Compound; Space group; Case; Method; Remark; Result
Al2NiRh; -; (110) thin film, thickness ≈ 12 Å, Ti substituted for the outermost Al; DFT-PBEsol; -; "mean distance to the nearest neighbour 2.503 Å; height between the outermost atoms 10.64 Å; distance from a replaced site to the nearest atom of the rest of the film 2.548 Å"
PdHf4C3; R-3m, rhombohedral; compare: mixture; PBEsol against the same mixture relaxed again; -; energy in PBEsol above the mixture of its competing phases 58 meV per atom
ZrHfN2; P-6m2, hexagonal; P3m1 starting geometry; revTPSS; doubtful: it includes the strain energy of another functional's geometry; energy of formation -1.8 eV/atom
BiAlPt2Hf2; I-42d, tetragonal; -; DFT-r2SCAN; -; "electron Frohlich coupling 0.259; electron polaron binding 5.7 meV; electron polaron mass 0.67 m_e; hole Frohlich coupling 0.356; hole polaron binding 7.8 meV; hole polaron mass 1.0 m_e"